Calculations on V4ZnC2P (P-6m2, #187) with PET-OMAD-S (machine-learned potential) yield a volume of the unit cell of 89.47 Å³ and a number of atoms in the cell of 8.
Calculations on Zr3CN2 (P-3m1) with SevenNet-0 (machine-learned potential) yield a volume of the conventional unit cell (6 atoms) of 75.61 Å³.
With DFT-PBEsol, we obtain for CrCo12Sn3 (P4/mmm, #123) (remark: doubtful) a cell volume (16 atoms) of 189.3 Å³ and a volume per atom of 11.83 Å³.
Calculations on CsCuHfTeS2 (Cmcm, #63) with r2SCAN+rVV10 yield a volume of the unit cell of 653.3 Å³, a number of atoms in the cell of 24 and a volume per atom of 27.22 Å³.